DFT results

With r2SCAN, we obtain for Hf2ZrN4 in C2/m a magnetic moment of 0.00 μB/formula unit.
Calculations on VSnS4 in P3m1 with LDA (VWN) (remark: another spin order may be lower) yield a total magnetic moment of 1.00 μB/formula unit.
With PBE, we obtain for Co4GePt in P-6m2 (remark: another spin order may be lower) a net moment of 5.76 μB/formula unit.
With HSE06, we obtain for spinel MnRh2O4 a total magnetic moment per formula unit of 0.00 μB.